{"compound": "EuNi5As3", "space_group": "Cmcm", "system": "(021) surface, ending in Ni over Eu", "method": "r²SCAN", "vacuum work function [eV]": 3.73}
{"compound": "Sr6Nb7O21", "space_group": "R-3", "system": "(11-20) surface, ending in O (out of SrNbO) over half a plane of O, SrNb (out of SrNbO) and O", "method": "r²SCAN", "vacuum work function [eV]": 2.73}
{"compound": "Sc2SeS", "space_group": "R3m", "system": "(10-11) surface, ending in Sc over Se", "method": "r²SCAN", "vacuum work function [eV]": 2.63}
{"compound": "MnGaAl₂", "space_group": "I4/mmm", "system": "(110) facet", "method": "r²SCAN", "vacuum work function [eV]": 4.10}
{"compound": "La8IrSe4S3", "space_group": "R-3m", "system": "(10-11) surface, ending in 2 S (out of Se2S2) over 4 La", "method": "r2SCAN+rVV10", "vacuum work function [eV]": 3.89}
{"compound": "Zr₄C₃O", "space_group": "Cmmm", "system": "(201) facet", "method": "r²SCAN", "vacuum work function [eV]": 2.86}
{"compound": "Ca₂NiRuO₆", "space_group": "C2/m", "system": "(311̄) facet, terminated by half a plane of O over half a plane of O and O", "method": "r²SCAN", "vacuum work function [eV]": 5.71}
{"compound": "NiCuSb₂", "space_group": "P3̄m1", "system": "(0001) facet, terminated by half a plane of Cu over Sb", "method": "r²SCAN", "vacuum work function [eV]": 4.16}
{"compound": "YFe₄Si", "space_group": "Cmmm", "system": "(001) facet, terminated by YFe₂ over Fe₂Si", "method": "r²SCAN", "vacuum work function [eV]": 4.22}
{"compound": "KCuMnSe₃", "space_group": "P2₁/m", "system": "(210) facet", "method": "r²SCAN", "vacuum work function [eV]": 4.67}
{"compound": "Fe₄CoSi", "space_group": "P4/mmm", "system": "(101) facet, thickness t = 10.6 Å", "method": "N12", "vacuum work function [eV]": 3.74}
{"compound": "Sr₂C₃", "space_group": "Fdd2", "system": "(100) facet, terminated by SrC over C", "method": "r²SCAN", "vacuum work function [eV]": 2.22}